Ho₆FeSb₂ (P6̄2m) by r2SCAN+rVV10 => density of states at the Fermi energy 0.79 per eV per atom, unenhanced Sommerfeld coefficient γ 16.74 mJ/(mol K²), calculated density 9.10 g cm⁻³, net non-4f magnetic moment 0.12 μB per formula unit, formation energy per atom including spin-orbit coupling -0.649 eV atom⁻¹; vs expt.: density 9.019 g/cm³ (Fe2P type, X-ray density, powder XRD Rietveld)
NiCuGe (P4/nmm) by DFT (r2SCAN) => formation energy relative to the convex hull 92 meV/atom, cohesive energy per atom 4.23 eV atom⁻¹, density of states at the Fermi energy 0.58 per eV per atom, unenhanced Sommerfeld coefficient γ 4.08 mJ/(mol K²), calculated density 8.34 g cm⁻³
Ni₅Cu (P6̄m2) by DFT (r2SCAN) => formation energy relative to the convex hull 49 meV/atom, cohesive energy per atom 4.48 eV atom⁻¹, density of states at the Fermi energy 1.08 per eV per atom, unenhanced Sommerfeld coefficient γ 15.30 mJ/(mol K²), calculated density 9.23 g cm⁻³
Ni7PdSe8 (P-3m1) by PBEsol+DMFT => γ 33.22 mJ/(mol K²)
Co₂Ni₃Cu₂ (I4mm) by PBEsol+DMFT => γ 111.23 mJ/(mol K²)
amorphous SiO₂–B₂O₃–P₂O₅ (63.9 mol% SiO₂, 23.1 mol% B₂O₃, 12.9 mol% P₂O₅) by r2SCAN+rVV10 (remark: a learned potential made the glass) => phonon entropy at 300 K 1.70 k_B per atom, ZPE 113 meV/atom
ordered MgGa₄.₅Al₀.₅ (P4/mmm) by DFT (r2SCAN) => formation energy relative to the convex hull 95 meV/atom, cohesive energy per atom 2.70 eV atom⁻¹, density of states at the Fermi energy 0.34 per eV per atom, unenhanced Sommerfeld coefficient γ 4.86 mJ/(mol K²), calculated density 5.52 g cm⁻³
CoCr₂Te₄ (C2/m) by DFT (r2SCAN) => formation energy relative to the convex hull 31 meV/atom, cohesive energy per atom 3.30 eV atom⁻¹, density of states at the Fermi energy 0.31 per eV per atom, unenhanced Sommerfeld coefficient γ 5.04 mJ/(mol K²), calculated density 6.89 g cm⁻³, formation energy per atom including spin-orbit coupling -0.329 eV atom⁻¹
Sr₃Ga₄Si₂ (C2/m) by DFT (r2SCAN) => formation energy relative to the convex hull 0.0 meV/atom, cohesive energy per atom 3.49 eV atom⁻¹, density of states at the Fermi energy 0.29 per eV per atom, unenhanced Sommerfeld coefficient γ 6.12 mJ/(mol K²), calculated density 4.51 g cm⁻³
ordered Zr₀.₅Ti₁.₅Mo (P4/mmm) by DFT (r2SCAN) => formation energy relative to the convex hull 83 meV/atom, cohesive energy per atom 5.17 eV atom⁻¹, density of states at the Fermi energy 1.55 per eV per atom, unenhanced Sommerfeld coefficient γ 10.95 mJ/(mol K²), calculated density 6.83 g cm⁻³
YScGe (I4/mmm) by DFT (r2SCAN) => formation energy relative to the convex hull 0.0 meV/atom, cohesive energy per atom 4.86 eV atom⁻¹, density of states at the Fermi energy 0.53 per eV per atom, unenhanced Sommerfeld coefficient γ 3.78 mJ/(mol K²), calculated density 4.91 g cm⁻³
Ba2SeS (R-3m) by r2SCAN+rVV10 => isochoric heat capacity C_V at T = 50 K 46.8 J/(mol K), isochoric heat capacity C_V at T = 100 K 78.4 J/(mol K), isochoric heat capacity C_V at T = 200 K 93.6 J/(mol K), isochoric heat capacity C_V at T = 298 K 96.8 J/(mol K), isochoric heat capacity C_V at T = 600 K 99.2 J/(mol K), isochoric heat capacity C_V at T = 1000 K 99.6 J/(mol K)
ordered Mg₀.₅Cd₀.₅Se (I4̄2d) by PET-OMAD-S (machine-learned potential) => frequency of the lowest Γ-point optical mode (negative values denote imaginary frequencies) 45.02 cm⁻¹, average linear thermal expansion coefficient at 300 K 3.623 ppm/°C, Gruneisen gamma at 300 K 0.371, isobaric heat capacity at 300 K 47.22 J/(mol K), entropy (298.15 K) 78.46 J/(mol K)
Y₄AuC₂S (P6̄m2) by DFT (r2SCAN) => formation energy relative to the convex hull 57 meV/atom, cohesive energy per atom 5.83 eV atom⁻¹, density of states at the Fermi energy 0.39 per eV per atom, unenhanced Sommerfeld coefficient γ 7.44 mJ/(mol K²), calculated density 6.37 g cm⁻³, formation energy per atom including spin-orbit coupling -1.069 eV atom⁻¹
Rh₃B₂ (R3̄c) by DFT (r2SCAN) => formation energy relative to the convex hull 42 meV/atom, cohesive energy per atom 6.07 eV atom⁻¹, density of states at the Fermi energy 0.39 per eV per atom, unenhanced Sommerfeld coefficient γ 4.55 mJ/(mol K²), calculated density 9.62 g cm⁻³
MgNi₂Al (P4/mmm) by PBEsol+DMFT => γ 5.700 mJ/(mol K²)
Ni₈Rh (I4/mmm) by DFT (r2SCAN) => formation energy relative to the convex hull 6 meV/atom, cohesive energy per atom 4.74 eV atom⁻¹, density of states at the Fermi energy 1.07 per eV per atom, unenhanced Sommerfeld coefficient γ 22.68 mJ/(mol K²), calculated density 9.63 g cm⁻³
Mn₁₂O₅F₁₉ (P1) by r2SCAN+U => formation energy relative to the convex hull 57 meV/atom, density of states at the Fermi energy 0.22 per eV per atom, unenhanced Sommerfeld coefficient γ 18.7 mJ/(mol K²), calculated density 4.20 g cm⁻³
CuAuAl₂Te₄ (I4̄) by r2SCAN+rVV10 => S_vib(50 K) 62.4 J/(mol K), S_vib(100 K) 138.4 J/(mol K), S_vib(200 K) 248.0 J/(mol K), S_vib(298 K) 321.6 J/(mol K), S_vib(600 K) 456.0 J/(mol K), S_vib(1000 K) 557.6 J/(mol K)
Hf₂RuAu₆ (C2/m) by DFT (r2SCAN) => formation energy relative to the convex hull 53 meV/atom, cohesive energy per atom 4.80 eV atom⁻¹, density of states at the Fermi energy 0.36 per eV per atom, unenhanced Sommerfeld coefficient γ 7.56 mJ/(mol K²), calculated density 17.28 g cm⁻³, formation energy per atom including spin-orbit coupling -0.427 eV atom⁻¹
W₅MoN₆ (P3m1), +2% biaxial strain in the (0001) plane by PBEsol+DMFT => γ 18.61 mJ/(mol K²)
Nb₂Mo₃ (I4/mmm) by DFT (r2SCAN) => formation energy relative to the convex hull 0.0 meV/atom, cohesive energy per atom 6.08 eV atom⁻¹, density of states at the Fermi energy 0.52 per eV per atom, unenhanced Sommerfeld coefficient γ 6.15 mJ/(mol K²), calculated density 9.55 g cm⁻³; vs expt.: Nb0.4Mo0.6 (alloy, bcc, Im-3m): Sommerfeld coefficient 1.62 mJ/(mol K²)
Pu₂HBr₃ (C2/m) by r2SCAN+U => formation energy relative to the convex hull 1 meV/atom, density of states at the Fermi energy 0.73 per eV per atom, unenhanced Sommerfeld coefficient γ 10.32 mJ/(mol K²), calculated density 7.15 g cm⁻³, DOS at E_F with SOC 0.74 per eV per atom
Sc₂Pt₂In₃Ga (Cm) by DFT (r2SCAN) => formation energy relative to the convex hull 42 meV/atom, cohesive energy per atom 4.48 eV atom⁻¹, density of states at the Fermi energy 0.38 per eV per atom, unenhanced Sommerfeld coefficient γ 7.12 mJ/(mol K²), calculated density 9.43 g cm⁻³, formation energy per atom including spin-orbit coupling -0.791 eV atom⁻¹
Mn8O (Fm-3m) by PBEsol+DMFT => γ 52.803 mJ/(mol K²)
Ti3FeAl4 (P4/mmm) by PBEsol+DMFT => γ 20.016 mJ/(mol K²)
Sr₄GaTaO₈ (Cmmm) by DFT (r2SCAN) => isochoric heat capacity C_V at T = 50 K 59 J/(mol K), isochoric heat capacity C_V at T = 100 K 147 J/(mol K), isochoric heat capacity C_V at T = 200 K 244 J/(mol K), isochoric heat capacity C_V at T = 298 K 288 J/(mol K), isochoric heat capacity C_V at T = 600 K 330 J/(mol K), isochoric heat capacity C_V at T = 1000 K 342 J/(mol K)
CaFeOSe (Pnma) by r2SCAN, quasi-harmonic to first order, at constant pressure, with the electrons' part, if any => r2SCAN-calculated heat capacity Cp at 300 K 88.8 J/(mol K)
Mg₂Ru₅GaSi₂ (P4/mbm) by DFT (r2SCAN) => formation energy relative to the convex hull 53 meV/atom, cohesive energy per atom 5.07 eV atom⁻¹, density of states at the Fermi energy 0.58 per eV per atom, unenhanced Sommerfeld coefficient γ 13.7 mJ/(mol K²), calculated density 7.78 g cm⁻³
cadmium diarsenide (CdAs₂) (I4₁22) by PET-OMAD-S (machine-learned potential) => average linear thermal expansion coefficient at 300 K 7.031 ppm/°C, Gruneisen gamma at 300 K 0.524, isobaric heat capacity at 300 K 71.79 J/(mol K), entropy (298.15 K) 121.56 J/(mol K)
Co3O4 (Fd-3m) by r2SCAN+U => S_vib(50 K) 2.8 J/(mol K), S_vib(100 K) 14.7 J/(mol K), S_vib(200 K) 53.9 J/(mol K), S_vib(298 K) 94.5 J/(mol K), S_vib(600 K) 193.9 J/(mol K), S_vib(1000 K) 277.2 J/(mol K); vs expt.: standard entropy 109.3 J/(mol K) (cubic, 298 K)
Dy₃Co₃Cu (Cmcm) by r2SCAN+DMFT at 600 K with a fixed double counting (remark: 4f levels left out) => magnetic-ion contribution to the states at the poorer edge of the DMFT gap (0 if there is no gap or a wide band sets it) 0.00 %, electronic heat capacity coefficient by DMFT 34.79 mJ/(mol K²)